Calculated properties

When Al5Ga2P4Sb3 in R3m, rhombohedral is calculated with PBEsol, the ΔH_f is -0.28 eV atom⁻¹.